Simulation summary

1. K₂CaPbBr₆ [Fm3̄m]: r²SCAN conventional cell volume 1560 Å³, number of formula units Z 4, volume per atom 39.00 Å³
2. SrMgAg4Sn2 [R-3m]: SevenNet-l3i5 (machine-learned potential) conventional cell volume (hexagonal axes) 540.4 Å³, number of atoms in the cell 24
3. AgVGe2O6 [C2/c]: PBE+U conventional cell volume 502.8 Å³, number of atoms in the cell 40
4. BeGa₅SiBAs₈ [P4̄2m]: r²SCAN conventional cell volume 327.2 Å³, number of atoms in the cell 16